DFT results

r2SCAN+rVV10 run on Ag2AuGe5P6 (space group I-42m) finished: unit cell volume = 1090 Å³, number of formula units Z = 4, volume per atom = 19.47 Å³
TPSS run on BaSrSnTiO₆ (space group Pmm2) finished: volume of the unit cell = 132.9 Å³, number of atoms in the cell = 10
r2SCAN+rVV10 run on CuBe₂GaTe₄ (space group Pmn2₁) finished: volume of the unit cell = 393.0 Å³, number of formula units Z = 2
DFT-PBEsol run on CaMnSbH (space group P4/nmm) (remark: not the ground state) finished: volume of the unit cell = 132.7 Å³, number of formula units Z = 2
DFT-r2SCAN run on Hf₆Al₂CN (space group C2/m) finished: cell volume V (Z = 2) = 339.0 Å³
MACE-MPA-0 (machine-learned potential) run on WMnFeAl (space group F-43m) finished: volume of the conventional unit cell (16 atoms) = 203.6 Å³
DFT (LDA) run on Sb (space group P63/mmc) finished: volume of the unit cell (2 atoms) = 53.26 Å³
DFT-r2SCAN run on W₆PtAl (space group P4/mmm) finished: cell volume V = 124.6 Å³, number of atoms in the cell = 8
DFT-PBE run on rutile titania (space group P4₂/mnm) finished: unit cell volume (Z = 2) = 64.00 Å³
DFT-PBE run on Ga₃Sb₃N₄As₂ (space group Cm) finished: volume of the conventional unit cell = 446.3 Å³, number of atoms in the cell = 24
DFT-r2SCAN run on BiMoO₄ (space group Cmcm) finished: unit cell volume (24 atoms) = 325.0 Å³, volume per atom = 13.54 Å³
PET-MAD-S 1.6 (machine-learned potential) run on AlCu (space group P21/m) finished: volume of the conventional unit cell = 107.9 Å³, number of formula units Z = 4
DFT-r2SCAN run on Zr₂VAl₃ (space group P6₃/mmc) finished: unit-cell volume (Z = 4) = 429.6 Å³, volume per atom = 17.90 Å³
r2SCAN+rVV10 run on HgMo₃Te₂Se₄ (space group P-6m2) finished: cell volume = 229.6 Å³, number of atoms in the cell = 10
r2SCAN+U+rVV10 run on Sr2FeO3I (space group P4/nmm) finished: conventional cell volume = 257.5 Å³, number of atoms in the cell = 14
r2SCAN+rVV10 run on Nb2PN (space group P-6m2) finished: volume of the unit cell = 52.88 Å³, number of formula units Z = 1